DFT results

When Ru₄IrGa₅ (P4/mmm) is calculated with r2SCAN, the energy above the convex hull is 14 meV per atom, the cohesive energy is 5.02 eV/atom, the DOS(EF) is 0.69 per eV per atom, the γ_bare is 16.3 mJ/(mol K²), the D_calc is 11.6 g cm⁻³ and the spin-orbit-corrected formation energy per atom is -0.360 eV/atom.
We ran PBEsol+DMFT on TaMoN₂ (Pmm2) and found that its coefficient of the T-linear term in the electronic heat capacity is 4.140 mJ/(mol K²).
We ran r2SCAN on TlSrVO₄ (P2₁2₁2₁) and found that its phonon entropy Sph(50 K) is 28.0 J/(mol K), its phonon entropy Sph(100 K) is 72.8 J/(mol K), its phonon entropy Sph(200 K) is 144.2 J/(mol K), its phonon entropy Sph(298 K) is 196.7 J/(mol K), its phonon entropy Sph(600 K) is 303.8 J/(mol K) and its phonon entropy Sph(1000 K) is 388.5 J/(mol K).
We ran PBEsol+DMFT on Co2Ni2Cu3 (C2/m) and found that its coefficient of the T-linear term in the electronic heat capacity is 99.82 mJ/(mol K²).